Simulation summary

HSE06 hybrid DFT predicts that aravaipaite (Pb3AlF9·H2O) (P-1, triclinic) has an electronic permittivity of 2.80, a refractive index of 1.67, a birefringence of 0.019, a reflectance below the gap of 0.064 and an electronic polarisability of 18.5 Å³ per formula unit. As measured, it has a refractive index of 1.69 (aravaipaite, single crystal, at 589 nm, middle principal value).

r²SCAN+rVV10 predicts that amorphous Si55K30B15 oxide (remark: a learned potential made the glass) has an electronic dielectric constant of 2.21 and a static dielectric constant of 5.84.

r²SCAN+rVV10 shifted to the HSE06 gap predicts that ZrMo2O8 (zirconium(IV) molybdate) (C2/m, monoclinic) has a refractive index at 589 nm (at 37° from a) of 2.13, a refractive index at 589 nm (along b) of 2.20 and a refractive index at 589 nm (at 41° from c) of 2.24.

r2SCAN meta-GGA gives Pd15Sb (P4/mmm, tetragonal) a bulk modulus of 179 GPa.

r²SCAN+rVV10 predicts that Sc5Se8 (C2/m, monoclinic) has a shear modulus of 23 GPa and a Young's modulus of 60 GPa.

r²SCAN+rVV10 predicts that CaNbRh (P4/nmm, tetragonal) has a nearest neighbours (Nb–Rh) of 2.67 Å and a nearest neighbours (Ca–Rh) of 3.07 Å.

r2SCAN meta-GGA predicts that BiIn2MnS6 (P-1, triclinic) has an electron effective mass of 1.40 m_e.

vdW-DF-cx gives In substituting for Si (next to 3 Co and 1 Ni) in TaCoNiSi3 (R3m) (1 in 12) a density of states within about 0.4 eV of the Fermi level of 0.255 states/eV per atom.